Computed values

Mg3Zn7Ga2 (space group R-3m, #166) | DFT-r2SCAN | colour CIELAB (L*): 91 | colour CIELAB (a*): 0.00 | colour CIELAB (b*): -2 | colour CIELAB (C*): 2
RbTaVO5F (space group Cc, #9), spin-restricted | DFT-r2SCAN | energy of formation: -2.9 eV per atom
a-Si-B-Ge-O (cation ratio Si:B:Ge = 74:17:9) | r²SCAN with HSE06's shift (remark: a learned potential made the glass) | computed Tauc gap: 6.123 eV | refractive index at 633 nm: 1.474
LiMnNiGe (space group F-43m, #216) | DFT-r2SCAN | mean Bader basin volume (Li): 2.9 Å³ | mean Bader basin volume (Mn): 12.8 Å³ | mean Bader basin volume (Ni): 14.5 Å³ | mean Bader basin volume (Ge): 19.0 Å³
CaCu2O4 (space group I4_1/a, #88) | DFT-PBEsol | computed smallest direct gap: 0.754 eV
SmB2C2 (space group P4/mbm, #127) | DFT-r2SCAN | resistivity at 300 K (a): 16 μΩ cm | resistivity at 300 K (c): 17 μΩ cm
Pd6ZnAs2 (space group C2/m) | DFT-r2SCAN | electrons per atom (filled shells, As 4p): 3.4 | band centre from the Fermi level (filled shells, As 4p): -4.77 eV
LaBi2IO8 (space group Cmmm, #65) | DFT-HSE06 | computed band gap: 2.1 eV
AgRhSe2 (space group R-3m) | HSE06 with spin–orbit coupling | undoped conductivity over relaxation time (600 K): 0.010 ×10¹⁸ per Ω m s | undoped conductivity over relaxation time (900 K): 0.18 ×10¹⁸ per Ω m s
TiPd (space group P4/nmm, #129), using the TiAg cell parameters | DFT-r2SCAN | density of states within about 0.2 eV of the Fermi level: 0.911 states/eV per atom | mean Fermi velocity: 2.834 10⁵ m/s | Drude plasma energy (mean over directions): 4.163 eV | Drude plasma energy (in the basal plane): 4.439 eV | Drude plasma energy (along c): 3.550 eV | resistivity times mean free path, ρλ (mean over directions): 11.77 10⁻¹⁶ Ω m²
C2/m Gd3BiO3(100) on F-43m TiCoSb(110) | r²SCAN+rVV10 with HSE06 band edges (remark: 4f levels left out) | valence offset (film less substrate): 0.964 eV | conduction offset (film less substrate): 0.185 eV
Ba3BiRu2O9 (space group C2/c) | DFT-HSE06 | computed least direct gap: 1.79 eV